DFT results

Y4PdPSe2 (P2/m) was studied in r2SCAN, where its absorption cross section per particle volume (C_abs/V) for a small sphere immersed in water, 400 to 700 nm equals 15 μm²/μm³ and its absorption cross section per particle volume (C_abs/V) for a small sphere immersed in water, 700 to 1350 nm equals 15 μm²/μm³.
The (11-20) surface of Cs2NaC6N9 (P63/m) (ending in N over half a plane of C4N4, half a plane of C4N4, N and N) was studied in r2SCAN, where its change in distance of the outermost N atoms from the slab midplane on relaxation equals 0.24 Å.
Within DD-r2SCANH, rhombohedral Al4C3 (R-3m) (-0.75% biaxial strain in the (11-20) plane) is found to have a calculated Eg^dir of 3.126 eV.
Ta3Ag (No. 223) was studied in PBEsol, where its lowest zone-centre optic mode frequency (negative when imaginary) equals 75.34 1/cm.
Within rev-vdW-DF2, Ni substituting for Cu in CoCuAl2 (Fm-3m) (1 in 8) (remark: doubtful: it includes the strain energy of another functional's geometry) is found to have a ΔE_sub of -1.00 eV.
Rb2KAsO4 (No. 121) was studied in r2SCAN, where its calculated E_gap equals 3.75 eV.
Valence-band holes in CaAgScF6 (No. 102) was studied in HSE06 with spin–orbit coupling (remark: The holes are so heavy that they may hop rather than move in bands, which the calculation assumes), where its S (900 K, doping 1e+18 cm⁻³) equals 830 μV K⁻¹, its S (900 K, doping 1e+19 cm⁻³) equals 631 μV K⁻¹, its S (900 K, doping 1e+20 cm⁻³) equals 432 μV K⁻¹ and its S (900 K, doping 1e+21 cm⁻³) equals 229 μV K⁻¹.
Within r2SCAN and r2SCAN+rVV10, CsY(SeO3)Cl2 (No. 14) is found to have a highest longitudinal-optic (LO) polar mode frequency of 869 1/cm.
Within r2SCAN, Sr6ZnIn (No. 139) is found to have an In quadrupolar coupling magnitude of 38.1 MHz and a highest-frequency In NQR line of 6.35 MHz.
Within r2SCAN with HSE06 band edges, interstitial H in CdP2 (Pna21) is found to have a charge-state transition level (1+/1-) referenced to the VBM of 1.40 eV and a charge-state transition level (1+/1-) under the CBM of 0.72 eV.
CaNi2P4 (I4/mmm) was studied in r2SCAN, where its shear modulus equals 49.2 GPa, its Young's modulus equals 129 GPa, its ν equals 0.31, its mass density equals 4.09 g cm⁻³, its bulk modulus equals 115 GPa and its A^U equals 0.35.
RbPO2F2 (rubidium difluorophosphate) (No. 62) was studied in r2SCAN, where its F 2p orbital occupancy per atom equals 5.5 and its normalized first moment of the occupied F 2p projected density of states about the VBM equals -4.94 eV.
Valence-band holes in ZnSnAsP (No. 24) was studied in HSE06 with spin–orbit coupling, where its (PF/τ)_max (300 K) equals 9.7 ×10¹⁰ W/(m K² s), its (PF/τ)_max (600 K) equals 34 ×10¹⁰ W/(m K² s) and its (PF/τ)_max (900 K) equals 65 ×10¹⁰ W/(m K² s).
P21/c ZrO2(110) on P3121 Te(10-10) was studied in r2SCAN+rVV10 with HSE06 band edges, where its valence band offset of ZrO2 with respect to Te equals -2.50 eV and its conduction band offset of ZrO2 with respect to Te equals 2.29 eV.
BaNd2ZnO5 (No. 140) (temperature: 600 K) was studied in r2SCAN, where its intragrain lattice thermal conductivity along a for a grain size of 100 nm equals 1.6 W/m-K, its intragranular κ_lat along the b axis (grain size 100 nm) equals 1.6 W/m-K and its lattice thermal conductivity along the c axis within a single 100 nm grain equals 1.7 W/m-K.
Within r2SCAN+rVV10 and r2SCAN, Cu2MgSiTe3S (No. 8) is found to have a C44 of 33.0 GPa, a C55 of 33.7 GPa, a C66 of 15.6 GPa, a C15 of -0.1 GPa, a C25 of -0.1 GPa and a C35 of -1.2 GPa.